Electrons as charge carriers in Al₂Se₅ [C2/m] was studied in r2SCAN + SOC, where its absolute Seebeck coefficient S(T = 300 K) at doping level N = 1e+18 cm⁻³ equals -475 μV/K, its absolute Seebeck coefficient S(T = 300 K) at doping level N = 1e+19 cm⁻³ equals -283 μV/K, its absolute Seebeck coefficient S(T = 300 K) at doping level N = 1e+20 cm⁻³ equals -128 μV/K and its absolute Seebeck coefficient S(T = 300 K) at doping level N = 1e+21 cm⁻³ equals -17 μV/K.
Hole-type charge carriers in Bi₂Mg₄O₉ [P3̄c1] was studied in r2SCAN + SOC, where its absolute Seebeck coefficient S(T = 300 K) at doping level N = 1e+18 cm⁻³ equals 761 μV/K, its absolute Seebeck coefficient S(T = 300 K) at doping level N = 1e+19 cm⁻³ equals 563 μV/K and its absolute Seebeck coefficient S(T = 300 K) at doping level N = 1e+20 cm⁻³ equals 365 μV/K.
Hole-type charge carriers in layered antiperovskite Li₇O₂Br₃ was studied in HSE06 + SOC, where its absolute Seebeck coefficient S(T = 300 K) at doping level N = 1e+18 cm⁻³ equals 688 μV/K, its absolute Seebeck coefficient S(T = 300 K) at doping level N = 1e+19 cm⁻³ equals 490 μV/K, its absolute Seebeck coefficient S(T = 300 K) at doping level N = 1e+20 cm⁻³ equals 293 μV/K and its absolute Seebeck coefficient S(T = 300 K) at doping level N = 1e+21 cm⁻³ equals 119 μV/K.
Within HSE06 + SOC, hole-type charge carriers in CaMgGe₂O₆ [C2/c] is found to have an absolute Seebeck coefficient S(T = 300 K) at doping level N = 1e+18 cm⁻³ of 673 μV/K, an absolute Seebeck coefficient S(T = 300 K) at doping level N = 1e+19 cm⁻³ of 475 μV/K, an absolute Seebeck coefficient S(T = 300 K) at doping level N = 1e+20 cm⁻³ of 281 μV/K and an absolute Seebeck coefficient S(T = 300 K) at doping level N = 1e+21 cm⁻³ of 115 μV/K.
Within HSE06 + SOC, hole-type charge carriers in HgCdSe₂ [Cm] is found to have an absolute Seebeck coefficient S(T = 300 K) at doping level N = 1e+18 cm⁻³ of 485 μV/K, an absolute Seebeck coefficient S(T = 300 K) at doping level N = 1e+19 cm⁻³ of 291 μV/K, an absolute Seebeck coefficient S(T = 300 K) at doping level N = 1e+20 cm⁻³ of 122 μV/K and an absolute Seebeck coefficient S(T = 300 K) at doping level N = 1e+21 cm⁻³ of 43 μV/K.
Within HSE06 + SOC, hole-type charge carriers in alpha-PbO2-type zinc fluoride is found to have an absolute Seebeck coefficient S(T = 300 K) at doping level N = 1e+18 cm⁻³ of 869 μV/K, an absolute Seebeck coefficient S(T = 300 K) at doping level N = 1e+19 cm⁻³ of 671 μV/K, an absolute Seebeck coefficient S(T = 300 K) at doping level N = 1e+20 cm⁻³ of 473 μV/K and an absolute Seebeck coefficient S(T = 300 K) at doping level N = 1e+21 cm⁻³ of 276 μV/K.
Electrons as charge carriers in SrPtGeO₅ [C2/c] was studied in HSE06 + SOC, where its absolute Seebeck coefficient S(T = 300 K) at doping level N = 1e+18 cm⁻³ equals -491 μV/K, its absolute Seebeck coefficient S(T = 300 K) at doping level N = 1e+19 cm⁻³ equals -297 μV/K, its absolute Seebeck coefficient S(T = 300 K) at doping level N = 1e+20 cm⁻³ equals -124 μV/K and its absolute Seebeck coefficient S(T = 300 K) at doping level N = 1e+21 cm⁻³ equals -28 μV/K.
Electrons as charge carriers in MgAu₂O₄ [I4₁/a] was studied in HSE06 + SOC, where its absolute Seebeck coefficient S(T = 300 K) at doping level N = 1e+18 cm⁻³ equals -657 μV/K, its absolute Seebeck coefficient S(T = 300 K) at doping level N = 1e+19 cm⁻³ equals -459 μV/K, its absolute Seebeck coefficient S(T = 300 K) at doping level N = 1e+20 cm⁻³ equals -267 μV/K and its absolute Seebeck coefficient S(T = 300 K) at doping level N = 1e+21 cm⁻³ equals -111 μV/K.
Within HSE06 + SOC, electrons as charge carriers in Zn₂GaO₂N [Cmc2₁] is found to have an absolute Seebeck coefficient S(T = 300 K) at doping level N = 1e+18 cm⁻³ of -302 μV/K, an absolute Seebeck coefficient S(T = 300 K) at doping level N = 1e+19 cm⁻³ of -127 μV/K and an absolute Seebeck coefficient S(T = 300 K) at doping level N = 1e+20 cm⁻³ of -34 μV/K.
Within HSE06 + SOC, electrons as charge carriers in Sb₄Se₃ [R3̄m] is found to have an absolute Seebeck coefficient S(T = 300 K) at doping level N = 1e+18 cm⁻³ of 36 μV/K, an absolute Seebeck coefficient S(T = 300 K) at doping level N = 1e+19 cm⁻³ of 37 μV/K, an absolute Seebeck coefficient S(T = 300 K) at doping level N = 1e+20 cm⁻³ of 46 μV/K and an absolute Seebeck coefficient S(T = 300 K) at doping level N = 1e+21 cm⁻³ of -37 μV/K.
Within HSE06 + SOC, hole-type charge carriers in SnGe₃O₈ [Immm] is found to have an absolute Seebeck coefficient S(T = 300 K) at doping level N = 1e+18 cm⁻³ of 534 μV/K, an absolute Seebeck coefficient S(T = 300 K) at doping level N = 1e+19 cm⁻³ of 338 μV/K, an absolute Seebeck coefficient S(T = 300 K) at doping level N = 1e+20 cm⁻³ of 156 μV/K and an absolute Seebeck coefficient S(T = 300 K) at doping level N = 1e+21 cm⁻³ of 47 μV/K.
Electrons as charge carriers in CaAg₂GeSe₄ [I222] was studied in r2SCAN + SOC (remark: The undoped crystal's own electrons and holes change the coefficient by 10 μV/K or more up to 10¹⁸ per cm³ at 300 K, up to 10¹⁹ at 600 K and up to 10²⁰ at 900 K, and the second set's often at heavier doping and lower temperature too. Those values hang on the gap, and on giving electrons and holes the same relaxation time. r2SCAN usually makes a gap too narrow. HSE06 gives these bands a gap of 0.63 eV), where its absolute Seebeck coefficient S(T = 300 K) at doping level N = 1e+18 cm⁻³ equals -383 μV/K, its absolute Seebeck coefficient S(T = 300 K) at doping level N = 1e+19 cm⁻³ equals -225 μV/K, its absolute Seebeck coefficient S(T = 300 K) at doping level N = 1e+20 cm⁻³ equals -78 μV/K and its absolute Seebeck coefficient S(T = 300 K) at doping level N = 1e+21 cm⁻³ equals -44 μV/K.
Electrons as charge carriers in Cs₃TbF₆ [Fm3̄m] was studied in r2SCAN + SOC, where its absolute Seebeck coefficient S(T = 300 K) at doping level N = 1e+18 cm⁻³ equals -399 μV/K, its absolute Seebeck coefficient S(T = 300 K) at doping level N = 1e+19 cm⁻³ equals -209 μV/K and its absolute Seebeck coefficient S(T = 300 K) at doping level N = 1e+20 cm⁻³ equals -67 μV/K.
Within hybrid DFT (HSE06), hole-type charge carriers in Tm₂NiAs₂ [P6₃/mmc] is found to have an absolute Seebeck coefficient S(T = 300 K) at doping level N = 1e+18 cm⁻³ of -12 μV/K, an absolute Seebeck coefficient S(T = 300 K) at doping level N = 1e+19 cm⁻³ of -12 μV/K, an absolute Seebeck coefficient S(T = 300 K) at doping level N = 1e+20 cm⁻³ of -10 μV/K and an absolute Seebeck coefficient S(T = 300 K) at doping level N = 1e+21 cm⁻³ of 1 μV/K.
Within r2SCAN + SOC, electrons as charge carriers in omeiite (OsAs₂) (remark: The undoped crystal's own electrons and holes change the coefficient by 10 μV/K or more up to 10¹⁸ per cm³ at 600 K and up to 10¹⁹ at 900 K, and the second set's often at heavier doping and lower temperature too. Those values hang on the gap, and on giving electrons and holes the same relaxation time. r2SCAN usually makes a gap too narrow. HSE06 gives these bands a gap of 1.20 eV) is found to have an absolute Seebeck coefficient S(T = 300 K) at doping level N = 1e+18 cm⁻³ of -605 μV/K, an absolute Seebeck coefficient S(T = 300 K) at doping level N = 1e+19 cm⁻³ of -408 μV/K, an absolute Seebeck coefficient S(T = 300 K) at doping level N = 1e+20 cm⁻³ of -222 μV/K and an absolute Seebeck coefficient S(T = 300 K) at doping level N = 1e+21 cm⁻³ of -83 μV/K.
Hole-type charge carriers in Na₅GaGe₂ [P2₁/m] was studied in HSE06 + SOC, where its absolute Seebeck coefficient S(T = 300 K) at doping level N = 1e+18 cm⁻³ equals 550 μV/K, its absolute Seebeck coefficient S(T = 300 K) at doping level N = 1e+19 cm⁻³ equals 354 μV/K, its absolute Seebeck coefficient S(T = 300 K) at doping level N = 1e+20 cm⁻³ equals 175 μV/K and its absolute Seebeck coefficient S(T = 300 K) at doping level N = 1e+21 cm⁻³ equals 77 μV/K.
Within r2SCAN + SOC, hole-type charge carriers in Ca₄Se₃S [P4/mmm] is found to have an absolute Seebeck coefficient S(T = 300 K) at doping level N = 1e+18 cm⁻³ of 477 μV/K, an absolute Seebeck coefficient S(T = 300 K) at doping level N = 1e+19 cm⁻³ of 286 μV/K, an absolute Seebeck coefficient S(T = 300 K) at doping level N = 1e+20 cm⁻³ of 124 μV/K and an absolute Seebeck coefficient S(T = 300 K) at doping level N = 1e+21 cm⁻³ of 29 μV/K.
Electrons as charge carriers in hafnia (HfO₂) [Pca2₁] was studied in r2SCAN + SOC, where its absolute Seebeck coefficient S(T = 300 K) at doping level N = 1e+18 cm⁻³ equals -682 μV/K, its absolute Seebeck coefficient S(T = 300 K) at doping level N = 1e+19 cm⁻³ equals -484 μV/K, its absolute Seebeck coefficient S(T = 300 K) at doping level N = 1e+20 cm⁻³ equals -289 μV/K and its absolute Seebeck coefficient S(T = 300 K) at doping level N = 1e+21 cm⁻³ equals -117 μV/K.
Within r2SCAN + SOC, hole-type charge carriers in pyrochlore cadmium pyrotantalate is found to have an absolute Seebeck coefficient S(T = 300 K) at doping level N = 1e+18 cm⁻³ of 773 μV/K, an absolute Seebeck coefficient S(T = 300 K) at doping level N = 1e+19 cm⁻³ of 574 μV/K, an absolute Seebeck coefficient S(T = 300 K) at doping level N = 1e+20 cm⁻³ of 376 μV/K and an absolute Seebeck coefficient S(T = 300 K) at doping level N = 1e+21 cm⁻³ of 176 μV/K.
Within r2SCAN + SOC, holes in Cd2P3I [C2/c] is found to have an absolute Seebeck coefficient S(T = 300 K) at doping level N = 1e+18 cm⁻³ of 512 μV/K, an absolute Seebeck coefficient S(T = 300 K) at doping level N = 1e+19 cm⁻³ of 317 μV/K, an absolute Seebeck coefficient S(T = 300 K) at doping level N = 1e+20 cm⁻³ of 150 μV/K and an absolute Seebeck coefficient S(T = 300 K) at doping level N = 1e+21 cm⁻³ of 67 μV/K.
Hole-type charge carriers in Cs₂PSe₅ [P1̄] was studied in HSE06 + SOC, where its absolute Seebeck coefficient S(T = 300 K) at doping level N = 1e+18 cm⁻³ equals 616 μV/K, its absolute Seebeck coefficient S(T = 300 K) at doping level N = 1e+19 cm⁻³ equals 418 μV/K, its absolute Seebeck coefficient S(T = 300 K) at doping level N = 1e+20 cm⁻³ equals 221 μV/K and its absolute Seebeck coefficient S(T = 300 K) at doping level N = 1e+21 cm⁻³ equals 44 μV/K.
Within r2SCAN + SOC, hole-type charge carriers in La₃PdGa₅O₁₄ [P321] (remark: The holes are so heavy that they may hop rather than move in bands, which the calculation assumes) is found to have an absolute Seebeck coefficient S(T = 300 K) at doping level N = 1e+18 cm⁻³ of 753 μV/K, an absolute Seebeck coefficient S(T = 300 K) at doping level N = 1e+19 cm⁻³ of 555 μV/K, an absolute Seebeck coefficient S(T = 300 K) at doping level N = 1e+20 cm⁻³ of 358 μV/K and an absolute Seebeck coefficient S(T = 300 K) at doping level N = 1e+21 cm⁻³ of 174 μV/K.
Hole-type charge carriers in La₃(BO₃)S₃ [P1̄] was studied in r2SCAN + SOC, where its absolute Seebeck coefficient S(T = 300 K) at doping level N = 1e+18 cm⁻³ equals 530 μV/K, its absolute Seebeck coefficient S(T = 300 K) at doping level N = 1e+19 cm⁻³ equals 335 μV/K, its absolute Seebeck coefficient S(T = 300 K) at doping level N = 1e+20 cm⁻³ equals 159 μV/K and its absolute Seebeck coefficient S(T = 300 K) at doping level N = 1e+21 cm⁻³ equals 38 μV/K.
Electrons as charge carriers in Sr₃Cu₂Sc₂O₅S₂ [I4/mmm] was studied in HSE06 + SOC, where its absolute Seebeck coefficient S(T = 300 K) at doping level N = 1e+18 cm⁻³ equals -369 μV/K, its absolute Seebeck coefficient S(T = 300 K) at doping level N = 1e+19 cm⁻³ equals -183 μV/K and its absolute Seebeck coefficient S(T = 300 K) at doping level N = 1e+20 cm⁻³ equals -56 μV/K.
Hole-type charge carriers in calcium metavanadate (CaV₂O₆) [C2/m] was studied in HSE06 + SOC (remark: The holes are so heavy that they may hop rather than move in bands, which the calculation assumes), where its absolute Seebeck coefficient S(T = 300 K) at doping level N = 1e+18 cm⁻³ equals 800 μV/K, its absolute Seebeck coefficient S(T = 300 K) at doping level N = 1e+19 cm⁻³ equals 602 μV/K, its absolute Seebeck coefficient S(T = 300 K) at doping level N = 1e+20 cm⁻³ equals 405 μV/K and its absolute Seebeck coefficient S(T = 300 K) at doping level N = 1e+21 cm⁻³ equals 213 μV/K.
Hole-type charge carriers in CsNdS₂ [R3̄m] was studied in hybrid DFT (HSE06), where its absolute Seebeck coefficient S(T = 300 K) at doping level N = 1e+18 cm⁻³ equals 578 μV/K, its absolute Seebeck coefficient S(T = 300 K) at doping level N = 1e+19 cm⁻³ equals 382 μV/K, its absolute Seebeck coefficient S(T = 300 K) at doping level N = 1e+20 cm⁻³ equals 197 μV/K and its absolute Seebeck coefficient S(T = 300 K) at doping level N = 1e+21 cm⁻³ equals 90 μV/K.
Within r2SCAN + SOC, electrons in NbRhGe [Pnma] (remark: The undoped crystal's own electrons and holes change the coefficient by 10 μV/K or more up to 10²¹ per cm³ at 300 K, up to 10²¹ at 600 K and up to 10²¹ at 900 K, and the second set's often at heavier doping and lower temperature too. Those values, of which some even have their sign reversed, hang on the overlap, and on giving electrons and holes the same relaxation time. HSE06 gives these bands no gap) is found to have an absolute Seebeck coefficient S(T = 300 K) at doping level N = 1e+18 cm⁻³ of 17 μV/K, an absolute Seebeck coefficient S(T = 300 K) at doping level N = 1e+19 cm⁻³ of 17 μV/K, an absolute Seebeck coefficient S(T = 300 K) at doping level N = 1e+20 cm⁻³ of 15 μV/K and an absolute Seebeck coefficient S(T = 300 K) at doping level N = 1e+21 cm⁻³ of -13 μV/K.
Holes in Ba2CaPd3O6 [Fmmm] was studied in HSE06 + SOC, where its absolute Seebeck coefficient S(T = 300 K) at doping level N = 1e+18 cm⁻³ equals 695 μV/K, its absolute Seebeck coefficient S(T = 300 K) at doping level N = 1e+19 cm⁻³ equals 496 μV/K, its absolute Seebeck coefficient S(T = 300 K) at doping level N = 1e+20 cm⁻³ equals 300 μV/K and its absolute Seebeck coefficient S(T = 300 K) at doping level N = 1e+21 cm⁻³ equals 108 μV/K.
Within HSE06 + SOC, electrons as charge carriers in Li₄MoO₅ [P1̄] is found to have an absolute Seebeck coefficient S(T = 300 K) at doping level N = 1e+18 cm⁻³ of -722 μV/K, an absolute Seebeck coefficient S(T = 300 K) at doping level N = 1e+19 cm⁻³ of -524 μV/K, an absolute Seebeck coefficient S(T = 300 K) at doping level N = 1e+20 cm⁻³ of -327 μV/K and an absolute Seebeck coefficient S(T = 300 K) at doping level N = 1e+21 cm⁻³ of -140 μV/K.
Within HSE06 + SOC, hole-type charge carriers in Y₃AlC₃ [Pmma] is found to have an absolute Seebeck coefficient S(T = 300 K) at doping level N = 1e+18 cm⁻³ of 0 μV/K, an absolute Seebeck coefficient S(T = 300 K) at doping level N = 1e+19 cm⁻³ of 0 μV/K, an absolute Seebeck coefficient S(T = 300 K) at doping level N = 1e+20 cm⁻³ of 0 μV/K and an absolute Seebeck coefficient S(T = 300 K) at doping level N = 1e+21 cm⁻³ of -2 μV/K.
Hole-type charge carriers in Ag₂CdGeTe₄ [I4̄] was studied in r2SCAN + SOC (remark: The undoped crystal's own electrons and holes change the coefficient by 10 μV/K or more up to 10¹⁸ per cm³ at 300 K, up to 10¹⁹ at 600 K and up to 10²⁰ at 900 K, and the second set's often at heavier doping and lower temperature too. Those values, of which some even have their sign reversed, hang on the gap, and on giving electrons and holes the same relaxation time. r2SCAN usually makes a gap too narrow. HSE06 gives these bands a gap of 0.61 eV), where its absolute Seebeck coefficient S(T = 300 K) at doping level N = 1e+18 cm⁻³ equals 414 μV/K, its absolute Seebeck coefficient S(T = 300 K) at doping level N = 1e+19 cm⁻³ equals 246 μV/K, its absolute Seebeck coefficient S(T = 300 K) at doping level N = 1e+20 cm⁻³ equals 102 μV/K and its absolute Seebeck coefficient S(T = 300 K) at doping level N = 1e+21 cm⁻³ equals 33 μV/K.
Hole-type charge carriers in Ca₂ZrTiGe₂O₁₀ [P1̄] was studied in HSE06 + SOC, where its absolute Seebeck coefficient S(T = 300 K) at doping level N = 1e+18 cm⁻³ equals 669 μV/K, its absolute Seebeck coefficient S(T = 300 K) at doping level N = 1e+19 cm⁻³ equals 471 μV/K, its absolute Seebeck coefficient S(T = 300 K) at doping level N = 1e+20 cm⁻³ equals 275 μV/K and its absolute Seebeck coefficient S(T = 300 K) at doping level N = 1e+21 cm⁻³ equals 104 μV/K.